Computed values

PBE run on ordered Hf0.25Ti0.75C (C2/m, No. 12) finished: energy of formation = -0.88 eV per atom
r2SCAN run on ScCuLa2O6 (P21/c, No. 14) finished: energy of formation = -3.00 eV per atom
r²SCAN+rVV10 run on ordered ZrI0.5Br1.5 (Pmn21, No. 31) finished: energy of formation = -1.37 eV per atom
MACE-MPA-0 (machine-learned potential) run on ordered In0.5Ga0.5Te (P4/mmm, No. 123) finished: energy of formation = -0.28 eV per atom